First-principles data

[r2SCAN] Mg2Pd6BAs in P-1, #2: absorptive part ε2 of the interband dielectric function averaged from 800 to 2500 nm = 33